CrFe2ScN (P4/mmm) was studied in HSE06 (remark: another spin order may be lower), where its net magnetic moment equals 3.01 μB per formula unit.